Computed values

Q: What does r2SCAN+rVV10 give for Y4CO (P2/m)?
A: The resistivity times mean free path along worst axis is 26.1 ×10⁻¹⁶ Ω m².

Task: estimate the r2SCAN+rVV10 result for 40In2O3–26.7Ga2O3–33.3SnO2 glass (mol%) (remark: a learned potential made the glass).
Answer: electronic dielectric constant 4.18 and static dielectric constant 14.9

Q: What does r2SCAN meta-GGA give for Pt2Pd2La3Ge4 (Immm)?
A: The formation energy is -1.06 eV per atom.

Task: estimate the r2SCAN + SOC result for Ga2FeZr3Hf3 (P-62m).
Answer: orbital moments (spins along [210], Zr) -0.001 μB and orbital moments (spins along [210], Fe) 0.021 μB

Task: estimate the r2SCAN+rVV10 result for C18H20N4NiO6 (P-1).
Answer: volume 8.8 Å³ per atom

Task: estimate the r2SCAN+rVV10 result for AuSrSbTe3 (P21/m).
Answer: band centre from the valence band top (filled shells, Te 5s) -11.36 eV, electrons per atom (filled shells, Te 5p) 4.7 and band centre from the valence band top (filled shells, Te 5p) -2.77 eV

Q: What does r2SCAN meta-GGA give for CrGe (Amm2)?
A: The nearest neighbours (Cr–Cr) is 2.48 Å and the nearest neighbours (Cr–Ge) is 2.54 Å.

Q: What does r2SCAN+U give for VFeF6 (R-3) (at a temperature of 600 K)?
A: The cubic forces at classical thermal displacements percent of harmonic is 28, the four phonon percent of heat carrying phonons scattering is 17 and the tunnelling percent of conductivity is 19.

Q: What does r2SCAN meta-GGA give for ZnPd7Ba2P3 (I-4m2)?
A: The mean interband ε2 from 800 to 2500 nm is 29.

Q: What does r2SCAN shifted to the HSE06 gap give for Zr2NpBa3O9 (P-3m1)?
A: The refractive index at long wavelengths is 2.02, the electronic permittivity is 4.08, the refractive index at 589 nm is 2.07, the birefringence at long wavelengths is 0.004, the birefringence at 589 nm is 0.007 and the Abbe number is 29.

Q: What does OFR2 give for Mo3Ni (Pm-3n)?
A: The density of states within about 0.4 eV of the Fermi level is 1.101 states/eV per atom.

Task: estimate the r2SCAN meta-GGA result for CrAcLiH6 (P-6m2).
Answer: net magnetic moment 0.30 μB per atom

Q: What does r2SCAN meta-GGA give for Zn3Sr4Ge (Amm2)?
A: The density is 4.19 g/cm³, the energy above competing phases is 43 meV/atom, the cohesive energy is 2.27 eV/atom and the states at Fermi level is 0.62 per eV per atom.

Q: What does r2SCAN+rVV10 shifted to the HSE06 gap give for C18H18N4O8S2Zn (P-1)?
A: The refractive index at long wavelengths is 1.88, the electronic permittivity is 3.53, the refractive index at 589 nm is 1.96, the birefringence at long wavelengths is 0.513, the birefringence at 589 nm is 0.624 and the Abbe number is 14.

Task: estimate the HSE06 + SOC result for conduction-band electrons in Nb2CaO6 (Pbam).
Answer: highest power factor over relaxation time (300 K) 5.3 ×10¹⁰ W/(m K² s), highest power factor over relaxation time (600 K) 14 ×10¹⁰ W/(m K² s) and highest power factor over relaxation time (900 K) 23 ×10¹⁰ W/(m K² s)

Task: estimate the r2SCAN+U result for mullite-type Mn2NdO5.
Answer: electron density of states mass 5.2 m_e, effective density of conduction states at 300 K 3e+20 per cm³, distance to the next conduction band of its spin 0.00 eV, hole mass 7.2 m_e, hole density of states mass 7.2 m_e and effective density of valence states at 300 K 4.9e+20 per cm³